First-principles data

Zr8C2N3 [C2/m] | r2SCAN meta-GGA | interband ε2 at 3 eV: 11 | interband ε2 at 5 eV: 8.1
YScIrZn [F-43m] | r2SCAN meta-GGA | interband ε2 at 0.5 eV: 45 | interband ε2 at 0.75 eV: 43 | interband ε2 at 1 eV: 30 | interband ε2 at 1.25 eV: 18 | interband ε2 at 1.5 eV: 8.9 | interband ε2 at 2 eV: 8.2